Computed values

When GaAg2Se3 (space group #9) is calculated with r2SCAN+rVV10, the unit cell volume (24 atoms) is 595.0 Å³.
We ran r2SCAN on InCd4Hf4B6 (space group #156) and found that its unit cell volume (Z = 1) is 218.1 Å³.
We ran PBE+D3(BJ) on Sb4S3Te3 (space group R3m) and found that its unit cell volume (hexagonal axes) is 816.1 Å³ and its number of atoms in the cell is 30.
We ran r2SCAN+rVV10 on CuNbCO5 (space group C2/c) and found that its cell volume is 1368 Å³, its number of atoms in the cell is 128 and its volume per atom is 10.69 Å³.
We ran PBE on MgFe2O4 (space group Imma) and found that its unit cell volume is 296.0 Å³, its number of formula units Z is 4 and its volume per atom is 10.57 Å³.
We ran GFN1-xTB (tight binding) on ReMo2TiS8 (space group #25) (remark: doubtful: it relaxed to a cell whose proportions differ from the given one's by over 8%) and found that its cell volume (12 atoms) is 208.2 Å³ and its volume per atom is 17.35 Å³.
When rock-salt SrSe (space group Fm-3m) is calculated with SCAN, the volume of the unit cell (8 atoms) is 246.2 Å³.
We ran PET-OMat-S (machine-learned potential) on Cd6S5Te (space group #8) and found that its unit cell volume (24 atoms) is 665.1 Å³.